Computed values

Compound & Symmetry & Theory & Mean distance from the Cr site to its 6 nearest neighbours [Å] \\
\hline
Cr$_2$WTaC$_4$ & C2/m, No. 12 & DFT-PBEsol & 2.079 \\